Simulation summary

Q: What does r2SCAN give for Sc2GaAlN4 (space group C2/m)?
A: The shortest Ga–X distance (X in the first shell) is 2.144 Å and the distance from gallium to the furthest atom in its first coordination sphere is 2.145 Å.